Calculated properties

| Formula | Space group | System | Theory | Remark | Result |
|---|---|---|---|---|---|
| Pb6SSe4Te | No. 156 | - | r2SCAN meta-GGA | doubtful | lattice constant c 21.49 Å |
| CuNb7 | No. 123 | at the lattice parameters of Nb7Au | GFN1-xTB (tight binding) | - | lowest optical phonon at the zone centre (negative if imaginary) 67.25 cm⁻¹ |
| Cd5Ba | No. 191 | - | r2SCAN meta-GGA | - | energy of formation -0.28 eV/atom |
| antiperovskite Sc3InC | Pm-3m | electrons | r2SCAN with spin–orbit coupling | The undoped crystal's own electrons and holes change the coefficient by 10 μV/K or more up to 10²⁰ per cm³ at 300 K, up to 10²⁰ at 600 K and up to 10²¹ at 900 K, and the second set's often at heavier doping and lower temperature too. Those values hang on the overlap, and on giving electrons and holes the same relaxation time. r2SCAN can close a real gap. HSE06 gives these bands no gap | Seebeck coefficient at 300 K (doping 1e+18 per cm³) -38 μV/K; Seebeck coefficient at 300 K (doping 1e+19 per cm³) -39 μV/K; Seebeck coefficient at 300 K (doping 1e+20 per cm³) -48 μV/K; Seebeck coefficient at 300 K (doping 1e+21 per cm³) -41 μV/K |
| interface of Na0.5Ag0.5TaO3 with LaGaO3, (001) orientation, at the in-plane lattice constant of LaGaO3 | - | - | a dielectric-dependent hybrid with spin–orbit coupling | - | hole barrier from the first layer into the second 0.617 eV; theoretical first layer's gap 3.450 eV; theoretical second layer's gap 5.822 eV |
| PtHf2Se3STe2 | No. 8 | - | HSE06+D3(BJ) | - | theoretical smallest direct gap 0.940 eV |
| SnRh2Ba | No. 59 | - | r2SCAN meta-GGA | - | colour CIELAB (L*) 75; colour CIELAB (a*) 4; colour CIELAB (b*) -4; colour CIELAB (C*) 5 |
| ordered Ba0.625Ca0.375 | No. 123 | - | r2SCAN meta-GGA | - | hydrostatic bulk modulus 10.7 GPa |
| Na1.5Li1.5InF6 garnet | - | - | r2SCAN meta-GGA | - | mean on site force constant (Na) 39 N/m; mean on site force constant (Li) 89 N/m; mean on site force constant (In) 376 N/m; mean on site force constant (F) 106 N/m |
| Cr4SrSe8 | No. 166 | absolute temperature 300 K | r2SCAN+rVV10 | metallic, and in good metals electrons carry most of the heat; the lattice part leaves out scattering by electrons, so may be too high | lattice thermal conductivity within one 100 nm grain (a) 2.4 W/(m K); lattice thermal conductivity within one 100 nm grain (b) 2.4 W/(m K); lattice thermal conductivity within one 100 nm grain (c) 0.66 W/(m K) |
| huanzalaite (magnesium tungsten oxide) | - | substitutional N impurity at the O site (NO), 4g position, fractional coordinates 0.28, 0.39, 0.06, growth environment where the defect forms most readily | r2SCAN with HSE06 band edges | further charges may be stable | formation energy with Fermi level at valence band top (charge +3) -1.88 eV; formation energy with Fermi level at valence band top (charge +2) -0.20 eV; formation energy with Fermi level at valence band top (charge +1) 1.06 eV; formation energy with Fermi level at valence band top (charge 0) 2.64 eV; formation energy with Fermi level at valence band top (charge -1) 4.87 eV |
| AuGe2Te2 | No. 15 | - | r2SCAN+rVV10 | - | mean interband ε2 from 800 to 2500 nm 24 |